Computed values

* orthorhombic Na2AgCaBr5 (space group Cmc2_1, #36): r2SCAN+rVV10 energy above the hull (EAH) 47 meV/atom, energy of cohesion 3.29 eV per atom, density 3.77 g cm⁻³
* trigonal RbFe(SeO4)2 (space group P321, #150): r2SCAN+U energy above the hull (EAH) 48 meV/atom, density 3.68 g cm⁻³
* ullmannite-type BiIrSe: r2SCAN meta-GGA energy above the hull (EAH) 0.0 meV/atom, energy of cohesion 4.30 eV per atom, density 12.49 g cm⁻³, formation energy with SOC -0.275 eV per atom [experimental value: density = 12.82 g/cm³ (pyrite type, 298 K, ordered, X-ray density)]
* monoclinic Er5(BO3)2F9 (space group C2/c, #15): r2SCAN meta-GGA (remark: 4f levels left out) energy above the hull (EAH) 15 meV/atom, density 7.69 g cm⁻³
* rhombohedral Rb4Ce3YSe8 (space group R-3m, #166): r2SCAN+rVV10 energy above the hull (EAH) 4 meV/atom, energy of cohesion 4.66 eV per atom, density 4.78 g cm⁻³
* monoclinic selenium(I) chloride (space group P2_1/c, #14): r2SCAN+rVV10 energy above the hull (EAH) 41 meV/atom, energy of cohesion 2.30 eV per atom, density 3.31 g cm⁻³
* tetragonal CsK2Cu2F7 (space group I4/mmm, #139): r2SCAN+U energy above the hull (EAH) 51 meV/atom, density 4.26 g cm⁻³
* orthorhombic CaCoCl4 (space group Cmcm, #63): r2SCAN+U+rVV10 energy above the hull (EAH) 70 meV/atom, density 2.59 g cm⁻³
* monoclinic AgAuBr4 (space group C2/c, #15): r2SCAN+rVV10 energy above the hull (EAH) 0.0 meV/atom, energy of cohesion 2.44 eV per atom, density 6.28 g cm⁻³, formation energy with SOC -0.293 eV per atom
* orthorhombic TlBaTaS4 (space group Pnma, #62): r2SCAN+rVV10 energy above the hull (EAH) 0.0 meV/atom, energy of cohesion 5.04 eV per atom, density 5.40 g cm⁻³, formation energy with SOC -1.410 eV per atom
* orthorhombic Sr2Pa(SH)S4 (space group Cmc2_1, #36): r2SCAN meta-GGA energy above the hull (EAH) 0.0 meV/atom, energy of cohesion 4.84 eV per atom, density 4.41 g cm⁻³, formation energy with SOC -1.835 eV per atom
* monoclinic K2Pd(NO3)4 (space group P2_1/c, #14): r2SCAN meta-GGA energy above the hull (EAH) 0.0 meV/atom, energy of cohesion 3.83 eV per atom, density 2.44 g cm⁻³
* trigonal Ba2(CN2)F2 (space group P-3m1, #164): r2SCAN meta-GGA energy above the hull (EAH) 6 meV/atom, energy of cohesion 5.61 eV per atom, density 4.15 g cm⁻³
* monoclinic KCuPuBr5 (space group C2/c, #15): r2SCAN+rVV10 energy above the hull (EAH) 70 meV/atom, energy of cohesion 3.53 eV per atom, density 4.73 g cm⁻³, formation energy with SOC -1.490 eV per atom
* rhombohedral CeNCl (space group R-3m, #166): r2SCAN+rVV10 energy above the hull (EAH) 61 meV/atom, energy of cohesion 5.64 eV per atom, density 5.13 g cm⁻³
* orthorhombic Sr2ScAlSe5 (space group Cmc2_1, #36): r2SCAN+rVV10 energy above the hull (EAH) 7 meV/atom, energy of cohesion 4.74 eV per atom, density 4.63 g cm⁻³
* CsAg2VO4 (space group I-42m): r2SCAN meta-GGA energy above the hull (EAH) 36 meV/atom, energy of cohesion 4.42 eV per atom, density 5.76 g cm⁻³
* monoclinic Tl3La2HoSe6 (space group C2/m, #12): r2SCAN+rVV10 (remark: 4f levels left out) energy above the hull (EAH) 6 meV/atom, density 6.94 g cm⁻³, formation energy with SOC -1.593 eV per atom
* EuLu2Se4 (space group Pnma): r2SCAN+rVV10 energy above the hull (EAH) 0.0 meV/atom, energy of cohesion 5.39 eV per atom, density 7.53 g cm⁻³ [experimental value: density = 7.17 g/cm³ (CaFe2O4 type, X-ray density)]
* rhombohedral samarium oxide fluoride: r2SCAN meta-GGA (remark: 4f levels left out) energy above the hull (EAH) 0.0 meV/atom, density 7.23 g cm⁻³ [experimental value: SmOF (phase not stated): density = 7.17 g/cm³]
* rhombohedral LaMg3As3 (space group R-3, #148): r2SCAN+rVV10 energy above the hull (EAH) 31 meV/atom, energy of cohesion 3.74 eV per atom, density 4.05 g cm⁻³
* α-(O2)AuF6: r2SCAN+rVV10 energy above the hull (EAH) 5 meV/atom, energy of cohesion 2.44 eV per atom, density 5.03 g cm⁻³, formation energy with SOC -0.823 eV per atom
* triclinic C30H28N2NiS4 (space group P-1, #2): r2SCAN+rVV10 energy above the hull (EAH) 166 meV/atom, energy of cohesion 5.00 eV per atom, density 1.53 g cm⁻³
* orthorhombic CsSr2TaO5 (space group Immm, #71): r2SCAN meta-GGA energy above the hull (EAH) 7 meV/atom, energy of cohesion 5.92 eV per atom, density 6.37 g cm⁻³, formation energy with SOC -2.977 eV per atom
* monoclinic HoPtF7 (space group P2_1/c, #14): r2SCAN meta-GGA (remark: 4f levels left out) energy above the hull (EAH) 0.0 meV/atom, density 6.62 g cm⁻³, formation energy with SOC -2.878 eV per atom
* tetragonal Hf2ZrNi4Bi2Sb2 (space group I-42m, #121): r2SCAN meta-GGA energy above the hull (EAH) 0.0 meV/atom, energy of cohesion 4.79 eV per atom, density 9.87 g cm⁻³, formation energy with SOC -0.528 eV per atom
* SrGaO(BO3) (space group Pccn): r2SCAN meta-GGA energy above the hull (EAH) 0.0 meV/atom, energy of cohesion 5.87 eV per atom, density 3.87 g cm⁻³
* Ba4UPu3O12 (space group C2/m): r2SCAN meta-GGA energy above the hull (EAH) 14 meV/atom, energy of cohesion 6.25 eV per atom, density 8.32 g cm⁻³, formation energy with SOC -3.397 eV per atom
* triclinic Y4Mn5ZrO15 (space group P1, #1): r2SCAN+U energy above the hull (EAH) 18 meV/atom, density 5.15 g cm⁻³
* tetragonal Li2HfZrPt2Ga2 (space group P-4m2, #115): r2SCAN meta-GGA energy above the hull (EAH) 0.0 meV/atom, energy of cohesion 4.94 eV per atom, density 10.85 g cm⁻³, formation energy with SOC -0.908 eV per atom
* KYbW2O8 (space group C2/c): r2SCAN meta-GGA energy above the hull (EAH) 0.0 meV/atom, energy of cohesion 6.14 eV per atom, density 7.59 g cm⁻³, formation energy with SOC -2.675 eV per atom
* MgIn2S4 (space group I-42m): r2SCAN+rVV10 energy above the hull (EAH) 60 meV/atom, energy of cohesion 3.77 eV per atom, density 3.65 g cm⁻³ [experimental value: MgIn2S4 (spinel, Fd-3m): density = 4.132 g/cm³ (X-ray density)]